DFT results

SiHMe2(NHiPr), 150 °C by B3LYP-D3(BJ) → reaction energy on the oxide surface -0.74 eV
SiI<sub>3</sub> in C2/m, No. 12 by r2SCAN+D3(BJ) → mean radius of the first coordination shell around the iodine site 2.441 angstrom
K<sub>4</sub>CoNiP<sub>4</sub> in C2/m, No. 12 by r2SCAN+rVV10 → max. atomic moment 0.99 μB, saturation magnetisation μ_0M_s 0.00 T, min(E<sub>non</sub>-FM) − E<sub>FM</sub> -37.8 meV per magnetic atom
LaGa<sub>2</sub>N<sub>3</sub> in P-3m1, No. 164 by PBEsol → crystallographic density D<sub>x</sub> 7.377 g/cm³, average distance from each atom to its closest neighbor 2.246 angstrom, unit-cell parameter a 3.263 angstrom, lattice parameter c 7.819 angstrom, mean distance d<sub>avg</sub> of the 6 nearest atoms from the Ga site 2.212 angstrom
MgSiAsP in I2<sub>1</sub>2<sub>1</sub>2<sub>1</sub>, No. 24 by r2SCAN → net magnetization 0.00 μB per atom
Ta3Ni4Rh2Ga3 in I4/mmm by r2SCAN → crystallographic density D<sub>x</sub> 12.17 g/cm³, cohesive energy per atom 5.63 eV per atom, density of states at the Fermi level 0.44 per eV per atom
ZrHf<sub>2</sub>C<sub>3</sub> in Immm, No. 71, lattice parameters set to ZrTa<sub>2</sub>C<sub>3</sub> values by PBEsol → average distance from each atom to its closest neighbor 2.247 angstrom, mean distance d<sub>avg</sub> of the 6 nearest atoms from the Hf site 2.251 angstrom
TaNbN2 in P-3m1 by PET-MAD-S 1.6 (machine-learned potential) → minimum optical phonon frequency ω<sub>min</sub> at the Γ point (imaginary modes negative) 99.45 1/cm
LuAgSe2 in P212121 by HSE06 → calculated smallest direct gap 2.01 eV
PrRhAs in I4<sub>1</sub>md, No. 109 by r2SCAN → cell volume per atom 21.5 Å³/atom
CsCuScSe<sub>3</sub> in Cmcm, No. 63 by r2SCAN+rVV10 → net magnetization 0.00 μB per atom
Cs<sub>3</sub>SbO<sub>4</sub> in I-43m, No. 217 by r2SCAN+rVV10 → crystallographic density D<sub>x</sub> 4.87 g/cm³, formation energy ΔE<sub>cp</sub> relative to the most competing phases 105 meV per atom, cohesive energy per atom 3.73 eV per atom
Cs<sub>2</sub>LiAlCl<sub>6</sub> in Fm-3m, No. 225 by r2SCAN+rVV10 → cell volume per atom 24.9 Å³/atom
Na<sub>7</sub>LiS<sub>4</sub> in P-43m, No. 215 by r2SCAN (remark: doubtful: it includes the strain energy of another functional's geometry) → mixing energy relative to Li<sub>2</sub>S and Na<sub>2</sub>S in the Fm-3m structure 21.59 meV per atom
antifluorite Na<sub>2</sub>Se in Fm-3m, No. 225, pressurized to 3 GPa by PBEsol → minimum optical phonon frequency ω<sub>min</sub> at the Γ point (imaginary modes negative) 190.2 1/cm, average κ<sub>L</sub> at 300 K 7.588 W/mK, average lattice thermal conductivity of the isotopically pure crystal at 300 K 7.708 W/mK
NbMoN<sub>2</sub> in Pmm2, No. 25 by PBEsol (remark: without LO-TO splitting) → highest-frequency Γ mode without LO–TO splitting 604 1/cm
KFe<sub>3</sub>O<sub>6</sub> in Cmcm, No. 63 by r2SCAN+U → crystallographic density D<sub>x</sub> 3.48 g/cm³, formation energy ΔE<sub>cp</sub> relative to the most competing phases 101 meV per atom
Ca<sub>2</sub>MnTeO<sub>6</sub> in P2<sub>1</sub>/c, No. 14 by HSE06 → max. atomic moment 4.23 μB, saturation magnetisation μ_0M_s 0.00 T
PbZrO<sub>3</sub> in P4mm, No. 99, (001) in-plane biaxial strain of -2% by r2SCAN+rVV10 → m<sub>h</sub>* (harmonic average over directions) 0.542 m_e
TiAu<sub>2</sub>Cd in Fm-3m, No. 225 by PBEsol → crystallographic density D<sub>x</sub> 13.36 g/cm³, density of states at the Fermi level 0.56 per eV per atom
CsCaMoF<sub>5</sub> in Pmmm, No. 47 by r2SCAN+U → crystallographic density D<sub>x</sub> 3.51 g/cm³, formation energy ΔE<sub>cp</sub> relative to the most competing phases 192 meV per atom
Ga<sub>5</sub>Sn<sub>2</sub>As<sub>7</sub>I<sub>2</sub> in Imm2, No. 44 by r2SCAN+rVV10 → m*<sub>DOS</sub>,e 0.12 m_e, smallest principal value of the conduction-band effective mass tensor 0.10 m_e, electron effective mass in the heaviest direction 0.15 m_e, splitting between the lowest and next conduction bands at the conduction band minimum 0.52 eV, m*<sub>DOS</sub>,h 0.93 m_e, m<sub>h</sub>* along the lightest direction 0.25 m_e
NaPtSi in P2<sub>1</sub>3, No. 198 by r2SCAN → net magnetization 0.00 μB per atom
Si: silicon with 3 O and 1 Si added, structure 7e62c0 by PBEsol → relative energy (starting structure = 0) -0.55 eV
Ag<sub>3</sub>SBr in R32, No. 155 by r2SCAN → crystallographic density D<sub>x</sub> 6.31 g/cm³, cohesive energy per atom 2.81 eV per atom
Cd2ScTaO6 in P21/c by r2SCAN → E<sub>f</sub> -2.60 eV per atom
Sr<sub>3</sub>CaS<sub>4</sub> in Pm-3m, No. 221 by PBEsol → average κ<sub>L</sub> at 300 K 9.190 W/mK, average lattice thermal conductivity of the isotopically pure crystal at 300 K 9.279 W/mK
rock-salt CaSe, pressurized to 6 GPa by PBEsol → cell volume per atom 23.1 Å³/atom
LaRh in Cmcm, No. 63 by r2SCAN → cell volume per atom 23.6 Å³/atom
ScFe12 in I4/mmm by r2SCAN → E<sub>f</sub> 0.02 eV per atom
In<sub>2</sub>ZrBr<sub>6</sub> in Fm-3m, No. 225 by r2SCAN+rVV10 → cell volume per atom 31.5 Å³/atom
antifluorite Rb<sub>2</sub>Se by GLLB-SC (remark: doubtful) → m<sub>h</sub>* (harmonic average over directions) 3.266 m_e